Simulation summary

formula	symmetry	functional	result
PbCd5Ti7O20	P1	LDA	unit cell volume (Z = 1) 357.4 Å³
AgPSe	Cmc2_1	r2SCAN	unit cell volume 552.7 Å³; number of formula units Z 8
CdHfN2	R-3m	LDA	unit cell volume (hexagonal axes, 12 atoms) 171.8 Å³
LaCuAl3	Fmm2	MS-PBEl	unit cell volume (20 atoms) 392.4 Å³
RaAgO2	P4/mmm	r2SCAN+rVV10	unit cell volume 70.24 Å³; number of formula units Z 1
NiIn3O6	R-3	r2SCAN+U	unit cell volume (hexagonal axes) 726.0 Å³; number of formula units Z 6
GaAl4As4Bi	I-4m2	mBEEF	unit cell volume 490.1 Å³; number of atoms in the cell 20
Cu2O	Pn-3m	rigid-ion Morse (force field)	unit cell volume (6 atoms) 77.87 Å³; volume per atom 12.98 Å³
YHfCu4	P4/mmm	r2SCAN	unit cell volume (Z = 1) 96.54 Å³; volume per atom 16.09 Å³
Cs2TiO2F2	Fmm2	r2SCAN+rVV10	unit cell volume 502.9 Å³; number of atoms in the cell 28
MgF2·3H2O	C2/m	r2SCAN+D3	unit cell volume (Z = 4) 408.0 Å³
Fe2Co7Pt3	Cm	PBEsol	unit cell volume (24 atoms) 286.1 Å³
Ba2IrO4	I4/mmm	r2SCAN	unit cell volume (14 atoms) 214.8 Å³; volume per atom 15.34 Å³
Ru7Pb3	C2/m	PET-OMAD-S (machine-learned potential)	unit cell volume (20 atoms) 322.7 Å³
MgTiIrTl	F-43m	PBEsol	unit cell volume 267.8 Å³; number of formula units Z 4
MgZr2Sn	I4/mmm	r2SCAN+D3(BJ)-ATM+SOC	unit cell volume (Z = 2) 171.2 Å³
Rb2AgPdI6	P2_1/c	r2SCAN+rVV10	unit cell volume 721.2 Å³; number of atoms in the cell 20
InGaNSb	R3m	r2SCAN	unit cell volume (hexagonal axes) 260.1 Å³; number of formula units Z 3
CsLiHfS3	Cmcm	r2SCAN	unit cell volume 582.7 Å³; number of atoms in the cell 24; volume per atom 24.28 Å³
Sr3CuAg2As3	R32	HSE06	unit cell volume (hexagonal axes, 27 atoms) 664.3 Å³
CdSO4	Cmcm	PBEsol	unit cell volume (24 atoms) 292.1 Å³
RbBa2ThAs3	Cc	r2SCAN+rVV10	unit cell volume 886.2 Å³; number of formula units Z 4
ZrNiGe2	P4/nmm	r2SCAN	unit cell volume (8 atoms) 129.2 Å³
Zr3W3Ge2Si	P-62m	rMS-RPBEl	unit cell volume 153.5 Å³; number of atoms in the cell 9; volume per atom 17.05 Å³
MgHg2ZnTe4	Pmm2	PBEsol	unit cell volume 260.5 Å³; number of atoms in the cell 8; volume per atom 32.56 Å³
Zr2CuSi	Pmc21	r2SCAN	unit cell volume 143.2 Å³; number of atoms in the cell 8
FeRh4ZnIn2	P4/mmm	rVV10	unit cell volume 125.0 Å³; number of formula units Z 1; volume per atom 15.63 Å³
RbOH	P2_12_12_1	r2SCAN	unit cell volume (Z = 4) 189.0 Å³; volume per atom 15.75 Å³
Rh2O3(II)-type Ga2O3	-	MACE-MPA-0 (machine-learned potential)	unit cell volume 194.3 Å³; number of atoms in the cell 20; volume per atom 9.714 Å³
Al2HfN3	P-3m1	r2SCAN	unit cell volume 56.64 Å³; number of formula units Z 1
TlSbF6	R-3m	PET-MAD-S 1.6 (machine-learned potential)	unit cell volume (hexagonal axes) 404.2 Å³; number of formula units Z 3
SnSH2	Cm	rVV10	unit cell volume (Z = 2) 171.9 Å³; volume per atom 21.48 Å³